r2SCAN+rVV10 predicts that the zirconium vanadium carbide Zr₅VC₆ (P3̄m1, no. 164) has a unit cell volume (12 atoms) of 147.5 Å³.

SOGGA predicts that the lead tin beryllium selenide PbSnBeSe₃ (P2₁/m, no. 11) has a unit cell volume (12 atoms) of 305.0 Å³ and a volume per atom of 25.42 Å³.

r2SCAN+rVV10 predicts that LaPbS₂Cl (P2₁/m, no. 11) has a unit cell volume (Z = 2) of 330.2 Å³.

PBEsol predicts that Zn₆P₃IBr₂ (P31m, no. 157) has a unit cell volume of 288.4 Å³, a number of atoms in the cell of 12 and a volume per atom of 24.03 Å³.

PET-OMat-S (machine-learned potential) predicts that NaLiAu₂Pb₂Te₄ (P2, no. 3) has a unit cell volume of 316.5 Å³ and a number of formula units Z of 1.

r2SCAN+rVV10 predicts that Cs2Cu2ZrSe4 (C222) has a unit cell volume of 504.7 Å³ and a number of atoms in the cell of 18.

HSE06+D3 gives the calcium silicide Ca₂Si (P3̄m1, no. 164) a unit cell volume of 81.18 Å³ and a number of formula units Z of 1.

SevenNet-l3i5 (machine-learned potential) gives In2GaAl3N3As3 (Cm) a unit cell volume of 446.0 Å³ and a number of atoms in the cell of 24.

PET-OMAD-S (machine-learned potential) gives the scandium aluminum nitride ScAl₃N₄ (P4̄3m, no. 215) a unit cell volume of 91.01 Å³ and a number of formula units Z of 1.

r2SCAN+rVV10 predicts that the yttrium tantalum oxide YTaO₄ (I4̄m2, no. 119) has a unit cell volume (Z = 2) of 176.0 Å³.

PBE predicts that the yttrium palladium oxide YPd₂O₄ (I4₁/a, no. 88) has a unit cell volume of 339.1 Å³ and a number of atoms in the cell of 28.

LDA gives the rubidium strontium rhodium fluoride RbSrRhF₆ (P312, no. 149) a unit cell volume of 145.8 Å³ and a number of formula units Z of 1.

r2SCAN predicts that Ag5CuB10O18 (P21) has a unit cell volume (68 atoms) of 681.4 Å³.

r2SCAN predicts that the lithium protactinium nitride LiPaN₂ (P2/m, no. 10) has a unit cell volume of 118.8 Å³, a number of atoms in the cell of 8 and a volume per atom of 14.85 Å³.

r2SCAN+rVV10 gives the rubidium potassium scandium bromide Rb₂KScBr₆ (C2/m, no. 12) a unit cell volume of 704.6 Å³, a number of formula units Z of 2 and a volume per atom of 35.23 Å³.

HSEsol gives vacancy-ordered double perovskite Cs2TeBr6 (Fm-3m) a unit cell volume of 1294 Å³ and a number of atoms in the cell of 36.

MACE-MPA-0 (machine-learned potential) predicts that intermetallic Zr₄PtNi (P4/mmm, no. 123) has a unit cell volume (Z = 1) of 116.6 Å³.

r2SCAN predicts that the thallium copper bismuth chloride TlCuBiCl₆ (C2, no. 5) has a unit cell volume (Z = 2) of 550.8 Å³.

PBEsol gives MgHgZn₂SeS₃ (Cm, no. 8) a unit cell volume of 356.4 Å³ and a number of formula units Z of 2.

PBEsol predicts that the zirconium titanium nitride Zr₂TiN₃ (P6̄2c, no. 190) has a unit cell volume (Z = 2) of 143.4 Å³ and a volume per atom of 11.95 Å³.

r2SCAN+D4 predicts that AcBr3 (P63/mmc) has a unit cell volume of 326.6 Å³, a number of formula units Z of 2 and a volume per atom of 40.82 Å³.

r2SCAN+rVV10 predicts that YMoSbO₇ (P2₁/m, no. 11) has a unit cell volume (Z = 2) of 320.2 Å³ and a volume per atom of 16.01 Å³.

MACE-MPA-0 (machine-learned potential) gives Ta₂VIr₃Rh₃Zn₃ (Imm2, no. 44) a unit cell volume of 349.7 Å³ and a number of atoms in the cell of 24.

PBE gives Rb2PbSnBr6 (P4/mmm) a unit cell volume of 415.3 Å³ and a number of formula units Z of 1.